[r²SCAN] orthorhombic Pb₂PdF₆ [Cmce]: n-type DOS effective mass = 2.7 m0, effective density of states in the conduction band at 300 K = 1.1e+20 per cm³, energy of the next conduction band above the lowest one = 0.00 eV, effective mass (holes) = 30 m0, hole DOS mass m_dh = 21 m0, effective valence band density of states (300 K) = 2.5e+21 per cm³
[r²SCAN] KNbO2 [P63/mmc]: crystal density = 5.39 g/cm3, decomposition energy (negative if stable) = 20 meV atom⁻¹, atomisation energy per atom = 5.57 eV per atom